Calculated properties

KO3U in #221 by DFT-HSE06 -> electronic dielectric constant 4.12, refr. index 2.03, birefringence 0.000, optical reflectivity at photon energies below E_g 0.115, electronic polarisability 9.72 Å³ per formula unit
NaCl-type BaO by DFT-r2SCAN -> electronic dielectric constant 3.88, ε_ionic 55.4, refr. index 1.97, birefringence 0.000, optical reflectivity at photon energies below E_g 0.107, electronic polarisability 4.98 Å³ per formula unit [experimental value: electronic permittivity = 3.83 (rocksalt), refractive index = 1.98 (at 589 nm, made by fusion)]